## orthorhombic CuSe₃ThTl (Cmcm, orthorhombic), magnesium substitutional on copper (Mg(Cu))
r2SCAN+rVV10 with HSE06 band edges results
remark: further charges may be stable
(1+/0) charge transition level above the VBM: 2.02 eV
(1+/0) charge transition level below the CBM: 0.24 eV

## orthorhombic Lu₂Mo₃O₁₂, magnesium substitutional on lutetium (Mg(Lu))
r2SCAN with HSE06 band edges results
(0/1-) charge transition level above the VBM: 1.49 eV
(0/1-) charge transition level below the CBM: 4.00 eV

## rhombohedral BCl₂KO₃Zn₂ (R32, rhombohedral), sulfur substitutional on chlorine (S(Cl))
DFT-HSE06 results
(0/1-) charge transition level above the VBM: 2.97 eV
(0/1-) charge transition level below the CBM: 2.61 eV

## tetragonal La₅Li₅N₁₂Si₄ (P4̄b2, tetragonal), oxygen substitutional on nitrogen (O(N)), Wyckoff site 8i, x = 0.03, y = 0.33, z = 0.81
r2SCAN with HSE06 band edges results
remark: further charges may be stable
(1+/0) charge transition level above the VBM: 3.48 eV
(1+/0) charge transition level below the CBM: 0.06 eV

## monoclinic AgCsHfTe₃ (P2₁/m, monoclinic), nitrogen substitutional on tellurium (N(Te)), 2e site (0.53, 0.25, 0.87)
r2SCAN+rVV10 with HSE06 band edges results
(0/1-) charge transition level above the VBM: 0.03 eV
(0/1-) charge transition level below the CBM: 0.74 eV

## orthorhombic BeGeN₂ (Pna2₁, orthorhombic), beryllium antisite on the germanium site (Be(Ge))
DD-RSH-CAM results
remark: further charges may be stable
(1-/2-) charge transition level above the VBM: 1.95 eV
(1-/2-) charge transition level below the CBM: 3.72 eV

## ordered Hf₀.₅Zr₀.₅O₂ (Pc, monoclinic), silicon substitutional on hafnium paired with an aluminum substitutional on zirconium (Si(Hf)–Al(Zr)), compositionally ordered alloy
PBE0 results
remark: the host may rearrange around Al_Zr–Si_Hf(+1)
(1+/0) charge transition level above the VBM: 1.33 eV

## trigonal ordered MgTe₀.₅S₀.₅ (P3m1, trigonal), aluminum substitutional on magnesium (Al(Mg)), 1b site (1/3, 2/3, 0.44)
DFT-HSE06 results
(1+/0) charge transition level above the VBM: 2.33 eV
(1+/0) charge transition level below the CBM: 0.07 eV

## monoclinic GaInO₄Zn (P2/m, monoclinic), hydrogen interstitial paired with the fluorine interstitial (Hᵢ–Fᵢ), compositionally ordered alloy
PBE0 results
remark: F_i–H_i(+2) is lower with its parts further apart; the host may rearrange around F_i–H_i(+2)
(2+/1+) charge transition level above the VBM: 0.42 eV

## chalcopyrite CuAlS2 (I-42d), interstitial H
DD-RSH-CAM results
(1+/1-) charge transition level above the VBM: 1.94 eV
(1+/1-) charge transition level below the CBM: 2.01 eV

## Ga2Al2As2O9 (Pbam), interstitial H
DFT-HSE06 results
(1+/1-) charge transition level above the VBM: 3.70 eV
(1+/1-) charge transition level below the CBM: 1.29 eV

## LaMg3Bi3 (R-3), La on Mg's site
r2SCAN+rVV10 with HSE06 band edges results
(1+/0) charge transition level above the VBM: 0.70 eV
(1+/0) charge transition level below the CBM: 0.34 eV

## tetragonal GeO₂, nitrogen substitutional on oxygen paired with an aluminum substitutional on germanium (N(O)–Al(Ge))
DFT-HSE06 results
remark: Al_Ge–N_O(+3) has rearranged away from the named sites
(3+/1-) charge transition level above the VBM: 1.14 eV
(3+/1-) charge transition level below the CBM: 2.60 eV

## hexagonal BaO₃Ti, interstitial titanium (Tiᵢ)
r2SCAN with HSE06 band edges results
remark: further charges may be stable; The perfect crystal gains by a distortion that a defect or a carrier set off in another calculation, so it is probably unstable at 0 K, and these numbers are for the undistorted form
(4+/3+) charge transition level above the VBM: 2.46 eV

## αII-O₅PV, molybdenum substitutional on vanadium (Mo(V))
r2SCAN+rVV10 with HSE06 band edges results
remark: further charges may be stable
(1+/0) charge transition level above the VBM: 2.14 eV
(1+/0) charge transition level below the CBM: 0.97 eV

## wurtzite AlN (P63mc), Li on Al's site next to Zn on Al's site
DFT-HSE06 results
(2-/3-) charge transition level above the VBM: 2.73 eV
(2-/3-) charge transition level below the CBM: 2.87 eV